Calculated properties

With HSE06+D3, we obtain for WHfO5 (P-1) a magnetic moment per formula unit of 0.00 μB.
Calculations on Th3Sn2S3 (I4/mmm) with r2SCAN+rVV10 yield a net magnetic moment of 0.00 μB/formula unit.
Calculations on Ti3Te (Pm-3n) with r2SCAN yield a net magnetic moment per formula unit of 1.39 μB.
With r2SCAN, we obtain for Bi2BaKO6 (Fm-3m) a total spin moment of 0.00 μB per formula unit.
With r2SCAN+rVV10, we obtain for VTlLi2O4 (I-42m) a total spin moment of 0.00 μB per formula unit.
With PBE, we obtain for VWO5 (Cc) (remark: another spin order may be lower) a net moment of 1.00 μB per formula unit.
Calculations on Ti6AuO12Cl (C2/c) with HSE06 yield a magnetic moment of 0.00 μB/formula unit.
With HSE12s, we obtain for Co5Rh2Ni (Cm) (remark: doubtful: the run may have ended in a false, metastable or unconverged electronic or spin state; another spin order may be lower) a total magnetic moment per formula unit of 12.68 μB.
With PBEsol, we obtain for vacancy-ordered double perovskite potassium hexabromoosmate a net magnetic moment of 2.00 μB/formula unit.
Calculations on Cu3K2RbP2 (R-3m) with r2SCAN yield a total magnetic moment of 0.00 μB/formula unit.
With r2SCAN, we obtain for SnSi5 (P-3m1) a net magnetic moment of 0.00 μB per formula unit.
With r2SCAN, we obtain for AlPmO3 (Pnma) (remark: 4f moments left out) a magnetic moment per formula unit of 0.00 μB.